YBiTe$_3$ (R3m, no. 160) | PBE+D3(BJ) | conventional cell volume (hexagonal axes) 497.4 Å³ | number of formula units Z 3
CuScSnTe3 (Pnma) | r2SCAN+rVV10 | conventional cell volume (24 atoms) 634.1 Å³
Ag$_2$CdBr$_2$I$_2$ (P1, no. 1) | GGA-PBEsol | conventional cell volume 232.7 Å³ | number of atoms in the cell 7
LaAs$_2$ (Cc, no. 9) | r2SCAN+rVV10 | conventional cell volume (Z = 16) 1209 Å³ | volume per atom 25.18 Å³
HfZrN$_2$ (P-6m2, no. 187) | optB88-vdW | conventional cell volume 47.38 Å³ | number of formula units Z 1
3R-Ta2CS2 (R-3m) | GGA-PBE | conventional cell volume (hexagonal axes, 15 atoms) 269.2 Å³
ZrTi$_2$Te$_6$ (P-31m, no. 162) | LDA | conventional cell volume 236.6 Å³ | number of formula units Z 1
TaI$_5$ (C2/m, no. 12) | r2SCAN+rVV10 | conventional cell volume (24 atoms) 931.9 Å³
Cd5SnS4Se2 (P-3m1) | r2SCAN+SOC | conventional cell volume (12 atoms) 262.0 Å³ | volume per atom 21.84 Å³
LiF (Fm-3m) | GGA-PBEsol | conventional cell volume 64.15 Å³ | number of formula units Z 4
VPtTe$_4$ (P2/m, no. 10) | PET-OMat-S (machine-learned potential) | conventional cell volume (Z = 1) 160.7 Å³ | volume per atom 26.79 Å³
KTa3O5F6 (P-6) | r²SCAN | conventional cell volume 770.4 Å³ | number of formula units Z 3
SiTi$_3$N$_2$ (Amm2, no. 38) | GGA-PBEsol | conventional cell volume 159.8 Å³ | number of atoms in the cell 12 | volume per atom 13.32 Å³
Sr$_2$MgS$_2$I$_2$ (I4/mmm, no. 139) | GGA-PBEsol | conventional cell volume (14 atoms) 399.7 Å³
Ca$_2$CdAs$_2$ (Cmc2$_1$, no. 36) | rev-vdW-DF2 | conventional cell volume (20 atoms) 506.1 Å³
tetradymite (Bi$_2$Te$_2$S) | r2SCAN+rVV10 | conventional cell volume (hexagonal axes, 15 atoms) 478.9 Å³
monoclinic AgMnF4 (P2_1/c) | r2SCAN+rVV10 | conventional cell volume 154.7 Å³ | number of formula units Z 2 | volume per atom 12.89 Å³
LaMnSbO$_6$ (P312, no. 149) | r2SCAN+U | conventional cell volume 119.1 Å³ | number of formula units Z 1
BaSrSnTe$_3$ (C2, no. 5) | HSE | conventional cell volume (24 atoms) 925.5 Å³
ZrP$_2$O$_6$F$_2$ (P-3m1, no. 164) | SevenNet-0+D3(BJ) (machine-learned potential) | conventional cell volume 150.3 Å³ | number of formula units Z 1
Fe2Pd5Al (Pbam) | r²SCAN | conventional cell volume (Z = 2) 227.2 Å³ | volume per atom 14.20 Å³
KNa$_3$I$_4$ (Cmmm, no. 65) | LDA | conventional cell volume 527.7 Å³ | number of formula units Z 2
scheelite-type YTaO$_4$ | HSE | conventional cell volume (24 atoms) 295.1 Å³
NaSr$_2$SbBr$_8$ (P2/m, no. 10) | r2SCAN+rVV10 | conventional cell volume (12 atoms) 412.6 Å³
Ba$_2$ZrPbO$_6$ (P4/mmm, no. 123) | SevenNet-0 (machine-learned potential) | conventional cell volume 159.3 Å³ | number of atoms in the cell 10 | volume per atom 15.93 Å³
LaAu$_5$Cd (I-4m2, no. 119) | r²SCAN | conventional cell volume (14 atoms) 286.6 Å³
BaCa$_3$Se$_4$ (P-3m1, no. 164) | GGA-PBE | conventional cell volume 459.5 Å³ | number of formula units Z 2
In$_7$AlAs$_8$ (Amm2, no. 38) | PET-MAD-S 1.6 (machine-learned potential) | conventional cell volume 885.0 Å³ | number of atoms in the cell 32 | volume per atom 27.66 Å³
t-HfO$_2$ | r²SCAN | conventional cell volume (Z = 2) 66.06 Å³
K$_2$NaH$_3$Cl$_6$ (C2/m, no. 12) | GGA-PBEsol | conventional cell volume (Z = 2) 662.5 Å³ | volume per atom 27.60 Å³
Cs2SnTe4 (C2) | r2SCAN+rVV10 | conventional cell volume (14 atoms) 665.1 Å³
LaPdNiZn (R3m, no. 160) | vdW-DF | conventional cell volume (hexagonal axes, 12 atoms) 245.8 Å³